Calculations on CsLiBeBr4 (space group P21/m) with HSE yield a calculated VBM–CBM gap of 5.52 eV.

Calculations on PmYNb₂O₈ (space group I4̄) with r2SCAN shifted to the HSE06 gap (remark: 4f levels left out) yield a direct-transition absorption onset at α = 1 × 10⁴ cm⁻¹ of 5.68 eV, a calculated onset energy in excess of the band gap Eg of 0.15 eV, a direct-transition absorption onset at α = 10 × 10⁴ cm⁻¹ of 5.84 eV, an α at 589 nm (direct transitions only) of 0.00 per μm and a photovoltaic efficiency limit of a 0.5 μm film from direct optical transitions of 0.0 %.

Calculations on epsilon-Bi2O3 (space group Pccn) (-1.5% biaxial strain in the (100) plane) with r²SCAN yield an energy relative to the unstrained structure of 2.414 meV/atom and a direction-averaged in-plane stress σip (positive for tension) of -1.457 GPa.

With r²SCAN, we obtain for orthorhombic PtSi (space group Pnma) a magnetic moment of 0.00 Bohr magnetons per atom.

With r2SCAN+rVV10, we obtain for Ba₅Sn₂Te₂ (space group Cmce) an average volume per atom of 41.0 Å^3/atom.

Calculations on amorphous Zr52.5Cu17.9Ni14.6Al10Ti5 with r²SCAN (remark: a learned potential made the glass; this method failed its lab check) yield a total thermal conductivity k (600 K) of 9.10 W/m·K.

With r²SCAN, we obtain for Sc₁₀RuPd₃ (space group P6₃/mmc) a 3d-projected local density of states at the Fermi level per eV per scandium atom of 1.21, a 4d-projected local density of states at the Fermi level per eV per ruthenium atom of 0.28 and a 4d-projected local density of states at the Fermi level per eV per palladium atom of 0.086.

With r2SCAN + SOC, we obtain for alpha-BaCu₂Se₂ a spin-orbit-induced spin splitting in the valence band of 0.00 meV, a valence-band spin-splitting strength αv of 0.00 eV Å, a magnitude of the conduction-band spin splitting of 0.00 meV and a linear spin-splitting coefficient of the conduction band of 0.00 eV Å.

With r²SCAN, we obtain for Pd3Pt (space group I4/mmm) a reflectance at a wavelength of 450 nm of 68 %, a reflectance at a wavelength of 550 nm of 72 %, a reflectance at a wavelength of 633 nm of 75 % and a reflectance at a wavelength of 650 nm of 76 %.

With r2SCAN+rVV10 with HSE06 band edges, we obtain for the hexagonal CdS (112̄0)/trigonal GeO₂ (101̄1) heterojunction a valence-band offset (CdS minus GeO₂) of 2.40 eV and a conduction-band offset (CdS minus GeO₂) of -0.84 eV.

With r2SCAN+rVV10, we obtain for KAuSe₂ (space group P4/mbm) a κL along the highest-κ direction at 300 K (r2SCAN, BTE) of 7.66 W/m·K.

Calculations on Ca₆AlN₅ (space group P6₃/mcm) with HSE yield an electronic part of the relative permittivity (εel) of 4.64, a refractive index (RI) of 2.15, a birefringence Δn of 0.056, a sub-bandgap reflectance of 0.134 and an αel of 27.1 Å³ per formula unit.